Calculated properties

Within r2SCAN, stannite Cu2CdGeSe4 (space group I-42m) (-3.6% biaxial strain in the (001) plane) is found to have a lowest ω_opt(Γ) (< 0 if imaginary) of 45.36 cm^-1.

GaAl3AsSb3 (space group No. 160) (+1.5% uniaxial strain along [1-100]) was studied in r2SCAN, where its lowest ω_opt(Γ) (< 0 if imaginary) equals 43.21 cm^-1.

Au2Cu (space group No. 139) was studied in r2SCAN, where its lowest ω_opt(Γ) (< 0 if imaginary) equals 70.53 cm^-1, its ρph(300 K) in the ab plane equals 3.217 uOhm cm, its phonon-limited electrical resistivity ρc at 300 K equals 3.653 uOhm cm, its electron-phonon coupling parameter equals 0.219 and its mean free path of electrons at 300 K equals 26.21 nm.

Within r2SCAN, Au10CoNi (space group No. 139) (remark: not the ground state) is found to have a lowest ω_opt(Γ) (< 0 if imaginary) of 33.73 cm^-1.

Within PET-OMat-S (machine-learned potential), Ta2VC3 (space group P4/mmm) is found to have a lowest ω_opt(Γ) (< 0 if imaginary) of 79.90 cm^-1.

SrCaSSe (space group No. 160) was studied in r2SCAN, where its lowest ω_opt(Γ) (< 0 if imaginary) equals 120.2 cm^-1, its direction-averaged optical dielectric constant equals 4.676, its long-wavelength index of refraction (isotropic average) equals 2.162 and its double refraction (ne − no) equals -0.001.

Within HSE06, Ti5Al2 (space group No. 12) (at 12 GPa) is found to have a lowest ω_opt(Γ) (< 0 if imaginary) of 183.4 cm^-1.

Within PET-OMat-S (machine-learned potential), Li2MgThTe4 (space group No. 10) is found to have a lowest ω_opt(Γ) (< 0 if imaginary) of 40.61 cm^-1.

Si2Ge3C (space group Imm2) (+1.5% shear strain between [010] and [100]) was studied in MACE-MPA-0 (machine-learned potential), where its lowest ω_opt(Γ) (< 0 if imaginary) equals 100.7 cm^-1.

Within SevenNet-l3i5 (machine-learned potential), K6O2S (space group No. 162) is found to have a lowest ω_opt(Γ) (< 0 if imaginary) of 67.65 cm^-1.

Within PET-OMat-S (machine-learned potential), YLuV2O8 (space group No. 82) (on the lattice of LuInV2O8) is found to have a lowest ω_opt(Γ) (< 0 if imaginary) of 125.9 cm^-1.

Pb6MgSe7 (space group No. 139) was studied in PBEsol, where its lowest ω_opt(Γ) (< 0 if imaginary) equals -82.94 cm^-1.

Within r2SCAN, La4SnGe3 (space group No. 8) is found to have a lowest ω_opt(Γ) (< 0 if imaginary) of 61.34 cm^-1.

Ti6Al2O (space group Fm-3m) was studied in PBEsol, where its lowest ω_opt(Γ) (< 0 if imaginary) equals 168.2 cm^-1.

Within HSE06, Rb2KAu3Bi2 (space group No. 166) (at 1 GPa) is found to have a lowest ω_opt(Γ) (< 0 if imaginary) of 28.21 cm^-1.

Within PBEsol, CaMoO4 (space group No. 63) is found to have a lowest ω_opt(Γ) (< 0 if imaginary) of 46.30 cm^-1.

Within r2SCAN, Ni4VSi3 (space group No. 35) is found to have a lowest ω_opt(Γ) (< 0 if imaginary) of 85.90 cm^-1.

Au2WS4 (space group No. 121) (on the lattice of Ag2WS4) was studied in r2SCAN+rVV10, where its lowest ω_opt(Γ) (< 0 if imaginary) equals 32.90 cm^-1.

Within r2SCAN+D3(BJ), In2TeSe (space group No. 8) (+1% uniaxial strain along [010]) is found to have a lowest ω_opt(Γ) (< 0 if imaginary) of 58.51 cm^-1.

SrAgSb (space group No. 187) was studied in LDA, where its lowest ω_opt(Γ) (< 0 if imaginary) equals 44.16 cm^-1.

Within HSE06, Mg2CoSn (space group No. 194) (+2% uniaxial strain along [11-20], other dimensions held) is found to have a lowest ω_opt(Γ) (< 0 if imaginary) of 81.60 cm^-1.

Within SevenNet-l3i5 (machine-learned potential), AlVTa2O8 (space group No. 82) is found to have a lowest ω_opt(Γ) (< 0 if imaginary) of -75.63 cm^-1.

KSrCO3F (space group No. 187) was studied in PBEsol, where its lowest ω_opt(Γ) (< 0 if imaginary) equals 60.15 cm^-1.

Rb2AuF (space group No. 166) was studied in PBEsol, where its lowest ω_opt(Γ) (< 0 if imaginary) equals 56.01 cm^-1, its direction-averaged optical dielectric constant equals 3.612, its long-wavelength index of refraction (isotropic average) equals 1.900 and its double refraction (ne − no) equals -0.245.